At the DFT (r2SCAN) level, O-form P2O5 shows a shear modulus of 25.3 GPa, a Young's modulus of 63.6 GPa, a Poisson ratio of 0.25, a density of 2.66 g/cm³, a hydrostatic bulk modulus of 32.3 GPa and a universal anisotropy index of 4.4. Measurements on it find a density of 2.72 g/cm³ (O-form, orthorhombic). Measurements on P2O5 (amorphous) find a shear modulus of 12.1 GPa, a Young's modulus of 31.3 GPa (293 K), a Poisson's ratio of 0.29 (293 K) and a bulk modulus of 24.8 GPa (293 K).
At the DFT (r2SCAN) level, orthorhombic BaAg2Al5 [Immm] shows a shear modulus of 44.5 GPa, a Young's modulus of 110 GPa, a Poisson ratio of 0.24, a density of 4.89 g/cm³, a hydrostatic bulk modulus of 71.0 GPa and a universal anisotropy index of 0.13.
At the r²SCAN+rVV10 level, LiBaP [P63/mmc] shows a shear modulus of 32.1 GPa, a Young's modulus of 77.1 GPa, a Poisson ratio of 0.20, a density of 3.82 g/cm³, a hydrostatic bulk modulus of 43.2 GPa and a universal anisotropy index of 0.09.
At the DFT (r2SCAN) level, tetragonal ordered Mg0.2Cd0.8O [I-4] shows a shear modulus of 21 GPa and a Young's modulus of 60 GPa.
According to DFT (r2SCAN), tetragonal Sc2Mg2Zr [I4/mmm] has a shear modulus of 36.0 GPa, a Young's modulus of 88.8 GPa, a Poisson ratio of 0.23, a density of 3.25 g/cm³, a hydrostatic bulk modulus of 55.6 GPa and a universal anisotropy index of 2.0.
At the DFT (r2SCAN) level, monoclinic Ti2VSe4 [C2/m] shows a shear modulus of 47.7 GPa, a Young's modulus of 116 GPa, a Poisson ratio of 0.21, a density of 5.49 g/cm³, a hydrostatic bulk modulus of 67.4 GPa and a universal anisotropy index of 0.19.
According to DFT (r2SCAN), hexagonal Sc3Ir2In4 [P-6] has a shear modulus of 49.3 GPa, a Young's modulus of 127 GPa, a Poisson ratio of 0.29, a density of 9.00 g/cm³, a hydrostatic bulk modulus of 95.0 GPa and a universal anisotropy index of 0.65.
According to DFT (r2SCAN), orthorhombic NaScP2S6 [Fdd2] has a shear modulus of 9.3 GPa, a Young's modulus of 23.7 GPa, a Poisson ratio of 0.27, a density of 2.11 g/cm³, a hydrostatic bulk modulus of 14.3 GPa and a universal anisotropy index of 2.4.